DFT results

| Compound | Symmetry | Functional | Result |
|---|---|---|---|
| Mg<sub>6</sub>ZnCd<sub>3</sub> | Cm | HSEsol | volume of the conventional unit cell 430.2 Å³; number of formula units Z 2 |
| Li<sub>7</sub>Sn<sub>2</sub> | Cmmm | r2SCAN+SOC | volume of the conventional unit cell (36 atoms) 637.1 Å³; volume per atom 17.70 Å³ |
| Co<sub>2</sub>Rh | P-3m1 | r2SCAN+rVV10 | volume of the conventional unit cell (3 atoms) 35.88 Å³ |
| YScCS | P6<sub>3</sub>mc | GGA-PBEsol | volume of the conventional unit cell 133.7 Å³; number of atoms in the cell 8 |
| ZrRuGa | P-62m | PET-OMat-S (machine-learned potential) | volume of the conventional unit cell 150.6 Å³; number of atoms in the cell 9 |
| AuCu<sub>4</sub> | I4/m | HISS | volume of the conventional unit cell 131.6 Å³; number of formula units Z 2 |
| CrGeO<sub>4</sub> | C2/m | r2SCAN+U | volume of the conventional unit cell 113.5 Å³; number of formula units Z 2 |
| Cd<sub>2</sub>HgMgS<sub>4</sub> | Pmm2 | MS-B86bl | volume of the conventional unit cell (8 atoms) 203.3 Å³ |
| BaGe<sub>2</sub> (barium digermanide) | P-3m1 | GGA-PBEsol | volume of the conventional unit cell 80.69 Å³; number of atoms in the cell 3; volume per atom 26.90 Å³ |
| RbNaAuAs | Ama2 | r2SCAN+D4 | volume of the conventional unit cell (16 atoms) 451.0 Å³; volume per atom 28.19 Å³ |
| Bi<sub>2</sub>Al<sub>4</sub>O<sub>9</sub> | Pbam | r²SCAN | volume of the conventional unit cell 357.9 Å³; number of formula units Z 2; volume per atom 11.93 Å³ |
| WN | Pnma | r²SCAN | volume of the conventional unit cell (Z = 4) 81.89 Å³ |
| Sr<sub>2</sub>V<sub>3</sub>O<sub>8</sub> | C2/m | r2SCAN+U | volume of the conventional unit cell 339.8 Å³; number of formula units Z 2 |
| AgBr (silver bromide) | Fm-3m | r2SCAN+D4 | volume of the conventional unit cell 190.1 Å³; number of formula units Z 4; volume per atom 23.77 Å³ |
| Tm | Fm-3m | r²SCAN | volume of the conventional unit cell 120.4 Å³; number of atoms in the cell 4; volume per atom 30.11 Å³ |
| Zn<sub>4</sub>InO<sub>5</sub>(NO<sub>3</sub>) | P2<sub>1</sub> | r2SCAN+rVV10 | volume of the conventional unit cell (Z = 2) 336.3 Å³ |
| Li<sub>2</sub>BeSnTe<sub>4</sub> | Pm | r2SCAN+rVV10 | volume of the conventional unit cell (8 atoms) 217.9 Å³ |
| In<sub>6</sub>NPSb<sub>4</sub> | Pmm2 | PET-OMat-S (machine-learned potential) | volume of the conventional unit cell (Z = 1) 366.4 Å³ |
| Nb<sub>3</sub>B<sub>4</sub> | Immm | r²SCAN | volume of the conventional unit cell (Z = 2) 146.4 Å³; volume per atom 10.46 Å³ |
| SrCu<sub>3</sub>Se<sub>3</sub> | R-3 | r²SCAN | volume of the conventional unit cell (hexagonal axes, Z = 6) 909.7 Å³; volume per atom 21.66 Å³ |
| MgSc<sub>2</sub>N | R-3m | MS2 | volume of the conventional unit cell (hexagonal axes) 212.6 Å³; number of atoms in the cell 12 |
| Fe<sub>5</sub>N | P2/m | r²SCAN | volume of the conventional unit cell (24 atoms) 265.9 Å³ |
| Ge<sub>5</sub>S<sub>2</sub>SeTe<sub>2</sub> | R-3m | PET-MAD-S 1.6 (machine-learned potential) | volume of the conventional unit cell (hexagonal axes) 691.5 Å³; number of atoms in the cell 30 |
| LiLaGe | P-62m | r²SCAN | volume of the conventional unit cell (Z = 3) 215.3 Å³ |
| BiScO<sub>4</sub> | P2/c | r2SCAN+rVV10 | volume of the conventional unit cell 150.0 Å³; number of formula units Z 2 |
| BaIrRh | Imma | MS-B86bl | volume of the conventional unit cell 240.5 Å³; number of formula units Z 4; volume per atom 20.04 Å³ |
| Ta<sub>2</sub>Mn | I4/mmm | mBEEF | volume of the conventional unit cell (Z = 2) 90.35 Å³ |
| Ru<sub>5</sub>Co<sub>3</sub>Ni<sub>2</sub> | Cmmm | GGA-PBE | volume of the conventional unit cell (20 atoms) 246.4 Å³ |
| Lu2NS | P63/mmc | r²SCAN | volume of the conventional unit cell 129.9 Å³; number of formula units Z 2 |
| chalcopyrite-type LiPN<sub>2</sub> | - | r²SCAN | volume of the conventional unit cell 148.6 Å³; number of atoms in the cell 16; volume per atom 9.290 Å³ |
| LaSb<sub>3</sub>O<sub>9</sub> | P2<sub>1</sub>/m | r²SCAN | volume of the conventional unit cell 336.2 Å³; number of formula units Z 2 |
| Al<sub>3</sub>BAs<sub>4</sub> | Pmm2 | GFN1-xTB (tight binding) | volume of the conventional unit cell 154.1 Å³; number of atoms in the cell 8 |